Within DFT (r2SCAN), Mg2TiZn6 (P6/mmm) is found to have an interband ε2 (3 eV) of 15 and an interband ε2 (5 eV) of 4.3.

Sr2ThHfP4 (P2/m) was studied in r²SCAN+rVV10, where its quadrupole coupling size (Hf) equals 443 MHz and its highest NQR line (Hf) equals 94.7 MHz.

The point defect Ca_i in SrCa3Ge2 (Pmc2_1) was studied in r²SCAN with HSE06 band edges (remark: further charges may be stable), where its transition level above valence band (+2/+1) equals 0.79 eV, its transition level below conduction band (+2/+1) equals 0.02 eV, its transition level above valence band (+1/0) equals 0.81 eV and its transition level below conduction band (+1/0) equals 0.01 eV.

Within DFT (r2SCAN), LaTaNbIr2 (I-4m2) is found to have a mean Bader basin volume (La) of 21.9 Å³, a mean Bader basin volume (Ta) of 15.8 Å³, a mean Bader basin volume (Nb) of 15.2 Å³ and a mean Bader basin volume (Ir) of 26.7 Å³.